- orthorhombic PtSiSb (Pbca), point defect H(i): r²SCAN+rVV10, against HSE06's band edges defect formation energy of interstitial hydrogen in the +1 charge state for E_F at the top of the valence band 1.46 eV